monoclinic Nb4BSe5 [No. 12] | r²SCAN | unscreened Drude plasma energy 2.19 eV | lowest bare plasma energy over all polarisations 0.82 eV | lowest-energy plasmon 20.98 eV | αs (opaque sample) 55 % | T_vis of a 10 nm film 33 % | hyperbolic spectral bandwidth Δ(ħω) 0.04 eV
monoclinic Sr2CoRuO6 [No. 12], T = 600 K | r2SCAN+U | κL along a 2.0 W/(m·K) | lattice thermal conductivity along the b axis 2.4 W/(m·K) | lattice thermal conductivity along the c axis 2.4 W/(m·K)
tetragonal BaSrAg2Se2F2 [No. 99] | r²SCAN (remark: signs depend on the cell's orientation) | piezo constant e15 -0.15 C/m2 | piezo constant e31 -0.15 C/m2 | piezo constant e33 0.02 C/m2
Sm5Nb2O12 [C2/m] | r²SCAN | density of states effective mass for electrons 11 m_0 | conduction band effective density of states Nc at 300 K 9.1e+20 cm^-3 | spacing of the two lowest conduction bands in the spin channel of the CBM 0.40 eV | effective hole mass 8.0 m_0 | hole density-of-states effective mass 11 m_0 | valence-band effective DOS at 300 K 8.9e+20 cm^-3
RbBa4F10 [I4/mmm] | r²SCAN | average Bader volume of Rb 25.5 Å3 | average Bader volume of Ba 24.2 Å3 | average Bader volume of F 17.0 Å3
tetragonal MgHgZn2Se4 [No. 121], magnesium-on-zinc antisite, at the defect's most favorable μ limit | r2SCAN+rVV10 with HSE06 band edges | defect formation energy of the 0 charge state for EF at the valence band edge 0.01 eV
trigonal AuSbTe [No. 156] | PBEsol | Allen–Dynes logarithmic average frequency 8.6 meV | λL (clean limit) 40 nm | coherence length ξ of the defect-free superconductor 384 nm | superconducting gap anisotropy on the Fermi surface 52 % | twice the first moment of the Eliashberg function α²F(ω) 65 meV²
tetragonal ScGeO [No. 129] | r²SCAN | nearest-neighbour Sc–O distance 2.09 angstrom | shortest Ge–Ge distance 2.62 angstrom
monoclinic K2ScNp3O12 [No. 12] | r2SCAN+U | nearest-neighbour Np–O distance 1.92 angstrom | nearest-neighbour Sc–O distance 2.09 angstrom | nearest-neighbour K–O distance 3.03 angstrom
KH [Fm-3m] | r²SCAN | maximum phonon wavenumber 798 1/cm | maximum ωLO(Γ) 798 1/cm | ⟨ωph⟩ 352 1/cm | ΘD from the first moment of the phonon DOS 676 K | maximum phonon gap 330 1/cm | zero-point energy 65.5 meV per atom
ZnO [R3m], at 300 K | r²SCAN | third-order anharmonic force in classically sampled thermal configurations as a percent of the harmonic force 22 | 100 × τ_4ph⁻¹/τ_total⁻¹ for heat-carrying modes 14 | percentage contribution of tunneling to thermal conductivity 1
LaNiCu11 [C2/m] | r²SCAN | Drude plasma frequency 4.10 eV | rms electron group velocity at EF 4.84 ×10⁵ m/s | electrical resistivity times electron MFP 15.4 ×10⁻¹⁶ Ω m² | smallest principal plasma frequency 3.35 eV | largest intraband plasma frequency 4.44 eV | ρλ along the most favorable axis 13.5 ×10⁻¹⁶ Ω m²
perovskite KCoF3 | r2SCAN+U | E_f -2.69 eV atom⁻¹
Cs3Cd2MnF9 [P-3m1] | r2SCAN+U | conduction-band effective mass 0.48 m_0
orthorhombic Cu2ZnSiS2Se2 [No. 42], biaxially strained by -3% in the (001) plane, cell otherwise fixed | r²SCAN | frequency of the lowest Γ-point optical mode (negative values denote imaginary frequencies) 67.46 1/cm
tetragonal BaGe2As2 [No. 105], selenium substituting for arsenic, at the defect's most favorable μ limit | r2SCAN+rVV10 with HSE06 band edges | defect formation energy of the +1 charge state for EF at the valence band edge 1.00 eV | defect formation energy of the 0 charge state for EF at the valence band edge 1.69 eV | defect formation energy of the -1 charge state for EF at the valence band edge 2.41 eV
monoclinic PdGeS3 [No. 12] | r2SCAN+rVV10 | average self-force constant of Pd 200 N/m | average self-force constant of Ge 253 N/m | average self-force constant of S 166 N/m
orthorhombic LaNbO4 [No. 36] | HSE06 | high-frequency dielectric constant ε∞ 4.64 | index of refraction (n) 2.15 | optical birefringence 0.077 | R (below Eg) 0.134 | electronic polarizability 10.7 Å³ per formula unit; vs experimental value: LaNbO4 (C2/c): refractive index 2.087 (at 589 nm, least principal value)
tetragonal Fe2Co4IrPt8Al [No. 123] | r²SCAN | shear modulus G 105 GPa | elastic modulus (E) 272 GPa
hexagonal RbNiBr3 [No. 194] | r2SCAN+U+rVV10 | magnitude of the Ni quadrupole coupling constant 1.14 MHz | highest-frequency Ni NQR line 0.572 MHz | EFG Vzz (Br) -17.4 ×10²¹ V/m² | bromine electric field gradient (EFG) asymmetry parameter 0.53 | magnitude of the Br quadrupole coupling constant 130 MHz | highest-frequency Br NQR line 68.0 MHz
tetragonal HgBeSe2 [No. 122] | GW (G0W0 from r2SCAN) | calculated lowest direct bandgap 2.08 eV | quasiparticle weight at the valence band maximum 0.77 | quasiparticle weight at the conduction band minimum 0.80 | bandgap calculated with spin–orbit coupling (SOC) 2.00 eV | calculated Eg^dir (with SOC) 2.00 eV
tetragonal Ti2VNi [No. 123] | r²SCAN | Néel point 189 K | mean-field ordering temperature 339 K | asymptotic Curie temperature -327 K | energy span of the magnon dispersion 451 meV | maximum spin wave speed c_max 62 km s⁻¹ | velocity of the slowest spin waves 50 km s⁻¹
pyrite CuTe2 | r²SCAN | CIELAB lightness 76 | CIELAB a* 1 | colour coordinate b* 1 | chroma (C*ab) 2
triclinic C12H12CdI2N6 [No. 2] | r2SCAN+rVV10 | EFG Vzz (Cd) 5.61 ×10²¹ V/m² | cadmium electric field gradient (EFG) asymmetry parameter 0.13 | EFG Vzz (I) -21.8 ×10²¹ V/m² | iodine electric field gradient (EFG) asymmetry parameter 0.36 | magnitude of the I quadrupole coupling constant 362 MHz | highest-frequency I NQR line 106 MHz